Calculated properties

Ag1 Al6 La2 Si4 (space group R-3m, no. 166) by r2SCAN => 5d-projected local density of states at the Fermi level per eV per lanthanum atom 0.65, 4f-projected local density of states at the Fermi level per eV per lanthanum atom 0.079, 4d-projected local density of states at the Fermi level per eV per silver atom 0.021, 3p-projected local density of states at the Fermi level per eV per aluminum atom 0.13, 3p-projected local density of states at the Fermi level per eV per silicon atom 0.14
O7 Pa2 Th1 (space group R-3m, no. 166) by r2SCAN => 5f orbital population per Pa atom (occupied states) 1.4, protactinium 5f band centre (filled states only, valence band top at zero) -1.64 eV, 2p orbital population per O atom (occupied states) 4.6, oxygen 2p band centre (filled states only, valence band top at zero) -2.09 eV
Er2 Fe3 Si5 (space group P4/mnc, no. 128) by r2SCAN (remark: 4f moments left out) => d ln M/d ln V 8.94, modulus of hydrostatic compression 139 GPa
Cs3 H5 Zn1 (space group I4/mcm, no. 140), CB electrons by r2SCAN+SOC => S (900 K, doping 1e+18 cm⁻³) -709 uV/K, S (900 K, doping 1e+19 cm⁻³) -511 uV/K, S (900 K, doping 1e+20 cm⁻³) -315 uV/K, S (900 K, doping 1e+21 cm⁻³) -134 uV/K
Cr1 In1 S3, two-dimensional (2D) nanosheet by PBEsol (remark: doubtful: this method may have relaxed the cell to another structure than the given one) => ionization energy 5.98 eV
C1 Si1 Ta2 (space group P6<sub>3</sub>/mmc, no. 194) by r2SCAN => ε′(633 nm) 10, imaginary part of the dielectric function at 633 nm 39
As2 Cu4 Sr1 (space group R-3m, no. 166) by r2SCAN => volumetric mass density 6.93 g/cm^3, energy above the convex hull of competing phases 28 meV atom⁻¹, energy of cohesion 3.71 eV atom⁻¹, DOS at the Fermi level 0.21 per eV per atom
cubic diamond (carbon), substitutional Be dopant next to a C self-interstitial by r2SCAN => metastable transition level ε(2-/-) measured from the VBM 3.88 eV
As1 Li1 Zr1 (space group P4/nmm, no. 129) by r2SCAN+D4 => total magnetic moment per atom 0.00 μ_B/atom
Al9 Mg1 Pt2 (space group I4<sub>1</sub>/amd, no. 141) by r2SCAN => unscreened plasma energy of the conduction electrons 3.56 eV, lowest principal unscreened plasma frequency 3.23 eV, lowest plasmon energy ħω_pl 16.98 eV, −ε<sub>1</sub>/ε<sub>2</sub> at 633 nm 0.39, fraction of incident sunlight absorbed by an opaque specimen 31 %, luminous transmittance of a 10 nm thick film 13 %
MoSe<sub>2</sub>(0001) on MgF<sub>2</sub>(101) by r2SCAN+rVV10 with HSE06 band edges => hole barrier from the film into the substrate 5.25 eV, electron barrier from the substrate into the film -2.98 eV
Ba1 Ga1 Pt1 Sr1 (space group R3m, no. 160) by r2SCAN+rVV10 => σ<sub>abs</sub>/V for a small spherical nanoparticle in water at λ = 400–700 nm 41 μm²/μm³, σ<sub>abs</sub>/V for a small spherical nanoparticle in water at λ = 700–1350 nm 9.3 μm²/μm³